Computed values

Crystal, Space group, Functional, Remark, Total spin moment [μB per formula unit]
MnFeGa, Pnma, PBEsol, -, 5.00
TaNb2Os4Ir, P2/m, r²SCAN, -, 0.00
LaAsTe, Pnma, HSE06, -, 0.00
SrSnP, P4/nmm, optB86b-vdW, -, 0.00
Cs4Mn3V4O15, R-3, r2SCAN+U, -, 0.00
Ta2Mn3Sn, P63/mmc, r²SCAN, -, 0.00
Y2PtSe5, P-3, r2SCAN+rVV10, -, 0.00
Mn3Co3AsP2, P-62m, revTPSS, another spin order may be lower, 9.38